Simulation summary

Task: estimate the HSE06 result for the SrGeS3 (11-1) surface (space group C2/m) (terminated by S over S and GeS, from the bulk band edges).
Answer: surface EA 3.51 eV

Q: What does HSE06 give for the (111) surface of ZrP2S7 (space group Fddd) (ending in 2 S over S, P and 2 S, from the bulk band edges)?
A: The surface EA is 4.26 eV.

Q: What does r2SCAN give for the potassium pyrophosphate (10-10) surface (space group P63/mmc) (terminated by 2 K (out of K2P2O) over 2 O, P2O (out of K2P2O) and 4 O, from the bulk band edges)?
A: The surface EA is 0.61 eV.

Task: estimate the HSE06 result for the Rh2BaSi9 (021) surface (space group C2/c) (terminated by Ba (out of BaRh) over Si, Rh (out of BaRh) and Si, from the bulk band edges).
Answer: surface EA 2.81 eV

Task: estimate the r2SCAN result for the germanium nitride (11-20) surface (space group P31c) (terminated by half a layer of N over Ge, from the bulk band edges).
Answer: surface EA 4.87 eV

Q: What does HSE06 give for the rubidium indium pyrophosphate (100) surface (space group P21/c) (terminated by O over O and PO, from the bulk band edges)?
A: The surface EA is 2.68 eV.

Task: estimate the HISS result for the MnSr2O3Cl (100) surface (space group P4/nmm) (3.9 Å thick layer) (remark: doubtful: this k-mesh is coarse for a metal).
Answer: surface EA 3.36 eV

Q: What does r2SCAN give for the NaBC (11-20) surface (space group P63/mmc) (8.4 Å thick layer)?
A: The surface EA is 1.67 eV.

Q: What does r2SCAN+rVV10 give for the Sn4MnTe5 (130) surface (space group I4) (terminated by Te over MnSn4Te3, from the bulk band edges)?
A: The surface EA is 3.88 eV.

Q: What does r2SCAN give for the Mg5SrP4 (10-12) surface (space group P-3m1) (terminated by Mg over Mg and P, from the bulk band edges)?
A: The surface EA is 2.19 eV.

Task: estimate the HSE06 result for the Au2ZnF8 (001) surface (space group P21/c) (terminated by F over F and Au, from the bulk band edges).
Answer: surface EA 6.54 eV

Q: What does HSE06 give for the UCaLiF8 (101) surface (space group I-4) (terminated by F over Li, from the bulk band edges)?
A: The surface EA is 5.89 eV.